Computed values

We ran r2SCAN+rVV10 on CoLiN (space group Pmma) and found that its unit cell volume (Z = 2) is 63.06 Å³.
When GaZn2Nb (space group P4/mmm) is calculated with SevenNet-l3i5 (machine-learned potential), the unit cell volume is 61.95 Å³ and the number of atoms in the cell is 4.
When Zn3Rh4Hf (space group R-3m) is calculated with r²SCAN, the unit cell volume (hexagonal axes, Z = 3) is 341.0 Å³.
We ran PBEsol on NiPdPt3Fe5 (space group P4mm) and found that its unit cell volume is 128.9 Å³ and its number of atoms in the cell is 10.
We ran r2SCANh on BiCs2O2I (space group C2/m) and found that its unit cell volume is 823.7 Å³, its number of formula units Z is 4 and its volume per atom is 34.32 Å³.
When ZnZrGe2 (space group P4/nmm) is calculated with PBEsol, the unit cell volume (Z = 2) is 133.8 Å³.
When TaRuNiTe2 (space group P21) is calculated with r2SCAN+rVV10, the cell volume V is 407.6 Å³ and the number of formula units Z is 4.
When MoMnO4 (space group Cmmm) is calculated with LDA, the cell volume is 116.5 Å³ and the number of atoms in the cell is 12.
We ran LDA on Mg5S3Se2 (space group I-4m2) and found that its unit cell volume is 474.5 Å³, its number of formula units Z is 2 and its volume per atom is 23.72 Å³.
When Sr2ZnGe2OS6 (space group P-421m) is calculated with r2SCANh, the unit cell volume is 552.0 Å³ and the number of formula units Z is 2.
We ran PET-OMAD-S (machine-learned potential) on ordered HgSe0.4Te0.6 (space group I-4m2) and found that its conventional cell volume (20 atoms) is 645.5 Å³ and its volume per atom is 32.28 Å³.
We ran PET-MAD-S 1.6 (machine-learned potential) on alpha-CsHF2 (space group I4/mcm) and found that its volume of the conventional unit cell is 289.8 Å³ and its number of atoms in the cell is 16.
When P2S2I4 (space group C2/m) is calculated with r2SCAN+D4, the cell volume is 631.7 Å³, the number of atoms in the cell is 16 and the volume per atom is 39.48 Å³.
We ran PBE+U on CoMn2F9 (space group P-3m1) and found that its unit cell volume (Z = 1) is 175.4 Å³.
We ran PBEsol on HfAuGa (space group F-43m) and found that its unit cell volume (Z = 4) is 237.3 Å³ and its volume per atom is 19.78 Å³.
When Al9Mn2Ba (space group P6/mmm) is calculated with r²SCAN, the unit cell volume (Z = 1) is 225.1 Å³.
We ran r²SCAN on PdMnLaSb2 (space group P4/nmm) and found that its unit cell volume (Z = 2) is 238.3 Å³ and its volume per atom is 23.83 Å³.
We ran PBEsol+SOC on Mo3V (space group Fm-3m) and found that its volume of the unit cell (16 atoms) is 235.2 Å³.
When CoKRbO2 (space group P212121) is calculated with PBE+U, the unit-cell volume is 411.8 Å³, the number of atoms in the cell is 20 and the volume per atom is 20.59 Å³.
We ran optPBE-vdW on MgTaRu2 (space group P4/mmm) and found that its cell volume (4 atoms) is 62.67 Å³.
When Ti2Zr2CN (space group Cmmm) is calculated with HSE06, the unit cell volume is 172.4 Å³, the number of atoms in the cell is 12 and the volume per atom is 14.37 Å³.
When Hg5S2Te3 (space group I-4m2) is calculated with PBEsol, the unit cell volume is 611.9 Å³ and the number of atoms in the cell is 20.
When Cd2Hg3ZnS6 (space group P3m1) is calculated with PBEsol, the cell volume is 290.5 Å³, the number of formula units Z is 1 and the volume per atom is 24.21 Å³.
We ran r²SCAN on BaAt2O7H2 (space group C2/c) and found that its conventional cell volume is 706.6 Å³ and its number of formula units Z is 4.
When ZnTmCsS3 (space group Cmcm) is calculated with r2SCAN+rVV10, the cell volume is 624.5 Å³, the number of formula units Z is 4 and the volume per atom is 26.02 Å³.
We ran N12 on Zr3Si (space group I4/mmm) and found that its conventional cell volume is 156.7 Å³ and its number of atoms in the cell is 8.
When TiVSi4 (space group F222) is calculated with PBEsol, the volume of the conventional unit cell (Z = 4) is 316.0 Å³.
When NiPtRu2 (space group Pmmm) is calculated with SG4, the volume of the conventional unit cell is 52.34 Å³ and the number of formula units Z is 1.
When Ta2Zr3MoC6 (space group P3m1) is calculated with PBEsol, the volume of the conventional unit cell is 139.3 Å³, the number of atoms in the cell is 12 and the volume per atom is 11.61 Å³.
When Zr6TiLu (space group P-6m2) is calculated with PBEsol, the cell volume (Z = 1) is 177.6 Å³.
When Rh3MgB (space group Pm-3m) is calculated with LDA, the volume of the unit cell is 65.30 Å³, the number of atoms in the cell is 5 and the volume per atom is 13.06 Å³.
We ran r²SCAN on Pd3Ni2Co11 (space group Pm-3m) and found that its cell volume V is 190.4 Å³ and its number of atoms in the cell is 16.